First-principles data

Compound  Symmetry  Theory  Result
Y2Pd4Pt2B  I4/mmm  r2SCAN  electric field gradient Vzz at B -0.99 ×10²¹ V/m²; asymmetry parameter η of the B EFG tensor 0.00; unsigned quadrupole coupling constant (QCC) of B 0.967 MHz; highest-frequency B NQR line 0.484 MHz
NbFe₅Al₄  No. 123  r2SCAN  electric field gradient Vzz at Nb -4.74 ×10²¹ V/m²; asymmetry parameter η of the Nb EFG tensor 0.02; unsigned quadrupole coupling constant (QCC) of Nb 36.7 MHz; highest-frequency Nb NQR line 6.12 MHz
LT-TbTiGe  -  r2SCAN  electric field gradient Vzz at Ti -0.53 ×10²¹ V/m²; asymmetry parameter η of the Ti EFG tensor 0.00; unsigned quadrupole coupling constant (QCC) of Ti 3.14 MHz; highest-frequency Ti NQR line 0.672 MHz; electric field gradient Vzz at Ge 1.46 ×10²¹ V/m²; asymmetry parameter η of the Ge EFG tensor 0.00
TlBa₂YO₅  No. 36  r2SCAN  electric field gradient Vzz at Tl 18.6 ×10²¹ V/m²; asymmetry parameter η of the Tl EFG tensor 0.94; electric field gradient Vzz at Y -7.64 ×10²¹ V/m²; asymmetry parameter η of the Y EFG tensor 0.74
La₄Ir₂Ge  No. 122  r2SCAN  electric field gradient Vzz at La -6.91 ×10²¹ V/m²; asymmetry parameter η of the La EFG tensor 0.36; unsigned quadrupole coupling constant (QCC) of La 34.4 MHz; highest-frequency La NQR line 7.28 MHz; electric field gradient Vzz at Ge 4.11 ×10²¹ V/m²; asymmetry parameter η of the Ge EFG tensor 0.00
Rb₃K₂NaBr₆  No. 12  r²SCAN+rVV10  electric field gradient Vzz at K 0.67 ×10²¹ V/m²; asymmetry parameter η of the K EFG tensor 0.05; unsigned quadrupole coupling constant (QCC) of K 0.971 MHz; highest-frequency K NQR line 0.486 MHz; electric field gradient Vzz at Na 0.061 ×10²¹ V/m²; asymmetry parameter η of the Na EFG tensor 0.55
TlCrHfSe₄  No. 10  r²SCAN+rVV10  electric field gradient Vzz at Hf 3.16 ×10²¹ V/m²; asymmetry parameter η of the Hf EFG tensor 0.26; unsigned quadrupole coupling constant (QCC) of Hf 258 MHz; highest-frequency Hf NQR line 54.8 MHz
TlTiHF6  P1  r2SCAN  electric field gradient Vzz at H 1.07 ×10²¹ V/m²; asymmetry parameter η of the H EFG tensor 0.09; unsigned quadrupole coupling constant (QCC) of H 0.074 MHz; highest-frequency H NQR line 0.057 MHz
Fe2PtAu  Pmmm  r2SCAN  electric field gradient Vzz at Fe 4.46 ×10²¹ V/m²; asymmetry parameter η of the Fe EFG tensor 0.29
Rb₃ScBi₂  No. 72  r²SCAN+rVV10  electric field gradient Vzz at Sc -1.85 ×10²¹ V/m²; asymmetry parameter η of the Sc EFG tensor 0.38; unsigned quadrupole coupling constant (QCC) of Sc 9.82 MHz; highest-frequency Sc NQR line 2.07 MHz; electric field gradient Vzz at Bi 13.8 ×10²¹ V/m²; asymmetry parameter η of the Bi EFG tensor 0.29
LaTh4Se5  C2/m  r²SCAN+rVV10  electric field gradient Vzz at La 0.61 ×10²¹ V/m²; asymmetry parameter η of the La EFG tensor 0.98; unsigned quadrupole coupling constant (QCC) of La 3.02 MHz; highest-frequency La NQR line 0.581 MHz
PbZnF₆  No. 148  r2SCAN  electric field gradient Vzz at F 15.5 ×10²¹ V/m²; asymmetry parameter η of the F EFG tensor 0.24